Simulation summary

When tetragonal FeGe2Mn in P4/mmm, No. 123 is calculated with PBEsol+DMFT, the Sommerfeld coefficient γ is 15.816 mJ/(mol K²).
We ran PBEsol+DMFT on 3R-NbS2 in R3m (-1% biaxial strain in the (0001) plane) and found that its Sommerfeld coefficient γ is 7.053 mJ/(mol K²). Measurements on unstrained NbS2 (phase not stated) find a Sommerfeld coefficient of 10.71 mJ/(mol K²).
When monoclinic AgNb2 in C2/m, No. 12 is calculated with PBEsol+DMFT, the Sommerfeld coefficient γ is 5.268 mJ/(mol K²).
We ran PBEsol+DMFT on cubic AlCoIrZr in F-43m, No. 216 and found that its Sommerfeld coefficient γ is 21.804 mJ/(mol K²).
When orthorhombic ordered Sr0.5Ca0.5NbO3 in Pmn21, No. 31 (under uniaxial strain of +0.75% in the [010] direction) is calculated with PBEsol+DMFT, the Sommerfeld coefficient γ is 6.125 mJ/(mol K²).
When monoclinic S2Se4V2W in Cm, No. 8 (fixed WMo2S2Se4 cell) is calculated with PBEsol+DMFT, the Sommerfeld coefficient γ is 13.401 mJ/(mol K²).
We ran PBEsol+DMFT on TaCoGe in P-43m and found that its Sommerfeld coefficient γ is 1.332 mJ/(mol K²).
When tetragonal AlRu2Sc3 in P4/mmm, No. 123 is calculated with PBEsol+DMFT, the Sommerfeld coefficient γ is 8.064 mJ/(mol K²).
When TaNbWMo in Cmmm is calculated with PBEsol+DMFT, the Sommerfeld coefficient γ is 6.092 mJ/(mol K²).
We ran PBEsol+DMFT on the (1 0 0) face of tetragonal Al4FeGe2Sc2 in I4/mmm, No. 139 (6.0 Å thick film) and found that its Sommerfeld coefficient γ is 15.525 mJ/(mol K²).
When Rh5Ni in P4/mmm (-2% uniaxial strain along [001]) is calculated with PBEsol+DMFT, the Sommerfeld coefficient γ is 27.252 mJ/(mol K²).
When orthorhombic HfNiSi3Ti in Amm2, No. 38 is calculated with PBEsol+DMFT, the Sommerfeld coefficient γ is 12.324 mJ/(mol K²).